AgCo$_{2}$GaF$_{8}$ (space group C2/m, monoclinic) by HSE06 → calculated minimum vertical gap between the valence and conduction bands 3.77 eV
Cs$_{3}$TlNp$_{2}$O$_{9}$ (space group P$\bar{3}$m1, trigonal) by r2SCAN → VB1–VB2 splitting 0.40 eV
Cs$_{3}$Bi$_{2}$PuTe$_{6}$ (space group C2/m, monoclinic) by r²SCAN+rVV10 → site-resolved magnetic moment (Pu) 4.98 μ_B
Ta$_{3}$BC$_{2}$ (space group Cmcm, orthorhombic) by r²SCAN, at 300 K with vibrations → r2SCAN volume at 300 K including vibrational effects 11.31 Å^3/atom
WMoS$_{3}$Se, 2D sheet, ΔL/L$_{0}$ = +2% along the in-plane direction orthogonal to a shortest lattice vector, other dimensions clamped by WC → electron effective mass 0.36 m_e
Ba$_{3}$Nb$_{2}$O$_{8}$(01$\bar{1}$2) on a SrCO$_{3}$(001) substrate, lattice match 2 by r²SCAN+rVV10 with HSE06 band edges → VBM of the film relative to the substrate -0.320 eV, CBM of the film relative to the substrate -0.532 eV
Eu(SO4)F (space group Pnma) by r2SCAN → energy above the convex hull 0.0 meV/atom, crystal binding energy relative to isolated atoms 4.95 eV/atom, density 4.55 g/cm3
La$_{2}$W$_{3}$Si$_{4}$ (space group P2$_{1}$/c, monoclinic) by r2SCAN → imaginary dielectric function ε$_{2}$ (interband only) at 3 eV 17, imaginary dielectric function ε$_{2}$ (interband only) at 5 eV 11
LiTlUSe3 (space group Cmcm) by r²SCAN+rVV10 → net magnetic moment μ 0.00 μB per atom
wurtz-stannite AgCd$_{2}$GaS$_{4}$, Sr substitutional on Ag, defect formation energy minimized over growth conditions by r²SCAN with HSE06 band edges (remark: further charges may be stable) → defect formation energy E^f for a mid-gap Fermi level 0.91 eV
SrIrTeO$_{6}$ (space group P312, trigonal) by HSE06 → calculated minimum vertical gap between the valence and conduction bands 1.79 eV
chalcopyrite AgGaSe2 (space group I-42d), Ga on Se's site, in the growth that favours it most by r²SCAN+rVV10 with HSE06 band edges (remark: further charges may be stable) → E$_{f}$(q = +3, E$_{F}$ = E$_{VBM}$) 2.01 eV, E$_{f}$(q = +2, E$_{F}$ = E$_{VBM}$) 2.52 eV, E$_{f}$(q = +1, E$_{F}$ = E$_{VBM}$) 2.04 eV, E$_{f}$(q = 0, E$_{F}$ = E$_{VBM}$) 2.79 eV, E$_{f}$(q = -1, E$_{F}$ = E$_{VBM}$) 3.85 eV, E$_{f}$(q = -2, E$_{F}$ = E$_{VBM}$) 6.22 eV